With HSE06, we obtain for perovskite BiO₃Sr a cell volume V of 307.2 Å³, a number of formula units Z of 4 and a volume per atom of 15.36 Å³. Calculations on NiSi₄Zr₃ in Pm with PBE yield a cell volume V (Z = 1) of 134.7 Å³ and a volume per atom of 16.83 Å³.